DFT results

r²SCAN predicts that CdGeAsP in #24 (remark: signs depend on the cell's orientation) has a piezoelectric matrix element e14 (stress-charge form) of -0.10 C/m², a piezoelectric matrix element e25 (stress-charge form) of -0.09 C/m² and a piezoelectric matrix element e36 (stress-charge form) of 0.11 C/m².
r²SCAN predicts that Cs2S2O6 in #186 (remark: signs depend on the cell's orientation) has a piezoelectric matrix element e15 (stress-charge form) of 0.00 C/m², a piezoelectric matrix element e31 (stress-charge form) of 0.12 C/m² and a piezoelectric matrix element e33 (stress-charge form) of 0.35 C/m².
r²SCAN+rVV10 and r²SCAN gives HgCd3Te4 in I-42m (remark: signs depend on the cell's orientation) a piezoelectric matrix element e14 (stress-charge form) of -0.09 C/m² and a piezoelectric matrix element e36 (stress-charge form) of -0.09 C/m².
r²SCAN predicts that RbLiCrO4 in P31c (remark: signs depend on the cell's orientation) has a piezoelectric matrix element e11 (stress-charge form) of 0.12 C/m², a piezoelectric matrix element e15 (stress-charge form) of 0.08 C/m², a piezoelectric matrix element e31 (stress-charge form) of 0.16 C/m² and a piezoelectric matrix element e33 (stress-charge form) of -0.23 C/m².
r²SCAN predicts that Ca5(BO3)3F in Cm (remark: signs depend on the cell's orientation) has a piezoelectric matrix element e11 (stress-charge form) of 0.30 C/m², a piezoelectric matrix element e12 (stress-charge form) of 0.30 C/m², a piezoelectric matrix element e13 (stress-charge form) of 0.03 C/m², a piezoelectric matrix element e15 (stress-charge form) of 0.33 C/m², a piezoelectric matrix element e24 (stress-charge form) of 0.20 C/m² and a piezoelectric matrix element e26 (stress-charge form) of 0.34 C/m².
r²SCAN+rVV10 and r²SCAN gives GeSbF5 in P1 (remark: signs depend on the cell's orientation) a piezoelectric matrix element e31 (stress-charge form) of -0.38 C/m², a piezoelectric matrix element e32 (stress-charge form) of -0.42 C/m², a piezoelectric matrix element e33 (stress-charge form) of -0.67 C/m², a piezoelectric matrix element e34 (stress-charge form) of 0.15 C/m², a piezoelectric matrix element e35 (stress-charge form) of -0.07 C/m² and a piezoelectric matrix element e36 (stress-charge form) of -0.03 C/m².
r²SCAN+U and HSE06 predicts that W4MgO12 in #1 (remark: signs depend on the cell's orientation) has a piezoelectric matrix element e11 (stress-charge form) of -0.30 C/m², a piezoelectric matrix element e12 (stress-charge form) of 0.18 C/m², a piezoelectric matrix element e13 (stress-charge form) of 0.42 C/m², a piezoelectric matrix element e14 (stress-charge form) of 0.32 C/m², a piezoelectric matrix element e15 (stress-charge form) of -0.13 C/m² and a piezoelectric matrix element e16 (stress-charge form) of -2.48 C/m².
r²SCAN+U and HSE06 gives ZnFeO(PO4) in Cc (remark: signs depend on the cell's orientation) a piezoelectric matrix element e11 (stress-charge form) of 0.26 C/m², a piezoelectric matrix element e12 (stress-charge form) of 0.27 C/m², a piezoelectric matrix element e13 (stress-charge form) of 0.71 C/m², a piezoelectric matrix element e15 (stress-charge form) of -0.38 C/m², a piezoelectric matrix element e24 (stress-charge form) of 0.13 C/m² and a piezoelectric matrix element e26 (stress-charge form) of -0.08 C/m².